Calculated properties

We ran DFT (r2SCAN) on CdDyGa (P-62m) and found that its energy above hull is 0.0 meV/atom, its states at Fermi level is 0.12 per eV per atom, its unenhanced Sommerfeld coefficient is 0.84 mJ/(mol K²) and its density is 8.75 g/cm³. When BiSn2Ti8 (C2/m) is calculated with DFT (r2SCAN), the energy above hull is 64 meV/atom, the cohesive energy is 4.46 eV/atom, the states at Fermi level is 0.69 per eV per atom, the unenhanced Sommerfeld coefficient is 17.8 mJ/(mol K²), the density is 6.70 g/cm³ and the formation energy with spin-orbit coupling is -0.242 eV/atom. We ran PBEsol+DMFT on Co8Pd (I4/mmm) and found that its electronic heat capacity coefficient γ is 163.98 mJ/(mol K²). We ran r²SCAN+U on CuFe4NiO8 (C2/m) and found that its vibrational entropy (50 K) is 8 J/(mol K), its vibrational entropy (100 K) is 48 J/(mol K), its vibrational entropy (200 K) is 154 J/(mol K), its vibrational entropy (298 K) is 251 J/(mol K), its vibrational entropy (600 K) is 461 J/(mol K) and its vibrational entropy (1000 K) is 631 J/(mol K). We ran PBEsol+DMFT on PdNi2Al (P4/mmm) (at 7.5 GPa) and found that its electronic heat capacity coefficient γ is 19.948 mJ/(mol K²). We ran DFT (r2SCAN) on Cm3CoAl3Ge2 (P-62m) and found that its energy above hull is 11 meV/atom, its cohesive energy is 4.49 eV/atom, its states at Fermi level is 0.33 per eV per atom, its unenhanced Sommerfeld coefficient is 0.94 ×10⁻⁴ k_B/K per atom, its density is 9.52 g/cm³ and its net moment is 21.86 μB per formula unit. When MgGa2SnN4 (Pmn21) is calculated with r²SCAN, harmonic, the ratio of the lowest phonon gap's upper edge to its lower (1 if there is no gap) by r2SCAN is 1.07, the zero-point energy by r2SCAN is 75.3 meV per atom and the vibrational entropy at 298 K by r2SCAN is 133.6 J/(mol K). We ran DFT (r2SCAN) on CaLaSi3 (Cmcm) and found that its energy above hull is 13 meV/atom, its cohesive energy is 4.66 eV/atom, its states at Fermi level is 0.43 per eV per atom, its unenhanced Sommerfeld coefficient is 5.10 mJ/(mol K²) and its density is 3.90 g/cm³. We ran DFT (r2SCAN) on Ga2Mg8Zn (C2/m) and found that its energy above hull is 33 meV/atom, its cohesive energy is 1.97 eV/atom, its states at Fermi level is 0.32 per eV per atom, its unenhanced Sommerfeld coefficient is 8.2 mJ/(mol K²) and its density is 2.98 g/cm³. When GaMoTi2 (P4/mmm) is calculated with DFT (PBEsol), the lowest optical phonon at the zone centre (negative if imaginary) is 167.7 cm⁻¹, the mean linear thermal expansion coefficient at 300 K is 8.121 10⁻⁶/K, the mean Grüneisen parameter at 300 K is 1.479, the heat capacity at constant pressure at 300 K is 94.88 J/(mol K) and the entropy at 298.15 K is 114.88 J/(mol K). We ran DFT (r2SCAN) on AgF4In (P2_1/c) and found that its vibrational entropy (50 K) is 33.0 J/(mol K), its vibrational entropy (100 K) is 76.2 J/(mol K), its vibrational entropy (200 K) is 145.2 J/(mol K), its vibrational entropy (298 K) is 195.0 J/(mol K), its vibrational entropy (600 K) is 292.8 J/(mol K) and its vibrational entropy (1000 K) is 367.2 J/(mol K). When the (001) surface of RhBiSe (P213) (6.3 Å film) is calculated with PBEsol+DMFT, the electronic heat capacity coefficient γ is 3.219 mJ/(mol K²).